Calculated properties

barium silver hafnium selenide Ba2Ag2HfSe5 (C2/m, monoclinic) by HSE06 + SOC => undoped Seebeck coefficient (best conducting, 600 K) -178 μV/K, undoped Seebeck coefficient (best conducting, 900 K) -208 μV/K, undoped Seebeck coefficient (second, 600 K) 528 μV/K, undoped Seebeck coefficient (second, 900 K) 411 μV/K, undoped Seebeck coefficient (third, 600 K) -83 μV/K, undoped Seebeck coefficient (third, 900 K) -55 μV/K
HgAg2SiTe4 (I-4, tetragonal) by r2SCAN+rVV10 => density 6.39 g/cm³, energy above competing phases 10 meV/atom, cohesive energy 2.84 eV/atom
BiTeI on Cu2WS4 by HSE06 with r2SCAN's spin-orbit shift => calculated lower sheet's gap 2.48 eV
yttrium copper tin selenide YCuSnSe3 (P21/m, monoclinic) by r²SCAN => field gradient Vzz (Y) -1.28 ×10²¹ V/m², field gradient's asymmetry (Y) 0.25, field gradient Vzz (Cu) 1.56 ×10²¹ V/m², field gradient's asymmetry (Cu) 0.01, quadrupole coupling size (Cu) 8.30 MHz, highest NQR line (Cu) 4.15 MHz
Sn3Ge2Te6 (R-3m, rhombohedral) by r2SCAN+rVV10 => calculated band gap with spin-orbit coupling 0.00 eV
O66.67Ti33.33 glass, O self-interstitial, site average by r²SCAN (remark: the same calculation in HSE06 failed its lab check; a learned potential made the glass) => transition level above valence band (+1/0) 0.93 eV, transition level above valence band (0/-1) 1.77 eV, transition level above valence band (-1/-2) 1.03 eV, transition level above valence band (0/-2) 1.40 eV
rhenium oxide Re2O7 (P212121, orthorhombic) by r2SCAN+rVV10 => electron mass within layers 4.1 m_e, electron density of states mass 9.8 m_e, effective density of conduction states at 300 K 7.6e+20 per cm³, distance to the next conduction band 0.00 eV, hole mass 9.0 m_e, hole mass within layers 7.0 m_e
Sc3AsTe3 (P63/m, hexagonal), temperature: 600 K by r2SCAN+rVV10 => frequency below which heat is carried (50%) 36 cm-1, frequency below which heat is carried (90%) 101 cm-1
CaMg4Cu2 (P42/mnm) by r²SCAN => mean Bader basin volume (Ca) 16.2 Å³, mean Bader basin volume (Mg) 10.2 Å³, mean Bader basin volume (Cu) 44.7 Å³
CuSiO3 (Pmma) by r2SCAN+rVV10 => percent change of axes for 1 percent of volume (a) 0.61, percent change of axes for 1 percent of volume (b) 0.06, percent change of axes for 1 percent of volume (c) 0.33
orthorhombic ZnGeN2 (Pna21), Zn on Ge's site, in equilibrium with the phases into which the crystal would decompose by r2SCAN with HSE06 band edges => formation energy with Fermi level at valence band top (charge -1) 4.85 eV, formation energy with Fermi level at valence band top (charge -2) 6.57 eV
calcium chromium nitride Ca2CrN3 (P-1, triclinic), temperature: 600 K by r²SCAN => median free path (heat carriers) 9.8 nm, median speed (heat carriers) 3.8 km/s, median lifetime (heat carriers) 2.3 ps
AcP5 (P21/m) by r2SCAN shifted to the HSE06 gap => refractive index at long wavelengths 3.14, electronic permittivity 9.83, refractive index at 589 nm 3.59, birefringence at long wavelengths 0.280, birefringence at 589 nm 0.222, onset of direct absorption at 1 per μm 1.34 eV
intermetallic CaCu8In3 (R3m, rhombohedral) by r²SCAN => colour CIELAB (L*) 85, colour CIELAB (a*) 0.00, colour CIELAB (b*) 4, colour CIELAB (C*) 4
In4PSb3 (R3m), -4.5% biaxial strain in the (0001) plane, other dimensions held by PET-OMAD-S (machine-learned potential) => lowest optical phonon at the zone centre (negative if imaginary) 20.72 cm⁻¹
intermetallic FeCo3Ru4Ni6 (Pm, monoclinic) by PBEsol => density of states within about 0.4 eV of the Fermi level 1.352 states/eV per atom, spin polarisation near the Fermi level -4.00 %, largest spin moment on one atom 2.353 μB
Hf13Pd5Ag2 (P4/mmm) by r²SCAN => energy of formation -0.38 eV/atom
Sr4Pd3Ge (Pmm2) by r²SCAN => mean Bader basin volume (Sr) 21.8 Å³, mean Bader basin volume (Pd) 35.2 Å³, mean Bader basin volume (Ge) 34.4 Å³
ordered Ge0.25Si0.75 (P-4m2, tetragonal), temperature: 300 K by r²SCAN => cubic forces at classical thermal displacements percent of harmonic 14, four phonon percent of heat carrying phonons scattering 6, tunnelling percent of conductivity 0.00
Cd3BeSTe3 (R3m, rhombohedral) by r²SCAN => volume 29.4 Å³/atom
actinium rhenium oxide Ac6ReO12 (R-3, rhombohedral) by r²SCAN => energy above hull 41 meV/atom, cohesive energy 6.57 eV/atom, density 8.64 g/cm³, formation energy with spin-orbit coupling -3.263 eV/atom
RaSiN2 (Cmce, orthorhombic) by r²SCAN => electron mass (along b) 0.21 m_e, electron mass (along c) 0.39 m_e, electron mass (along a) 0.41 m_e
CsCoCl3 (P63/mmc) by r2SCAN+U+rVV10 => shear modulus 12.0 GPa, Young's modulus 30.5 GPa, Poisson ratio 0.27, density 3.75 g/cm³, hydrostatic bulk modulus 21.9 GPa, universal anisotropy index 0.94
Ga2Al2N3P (P3m1), +1.6% biaxial strain in the (0001) plane by HSE12s => lowest optical phonon at the zone centre (negative if imaginary) 82.33 cm⁻¹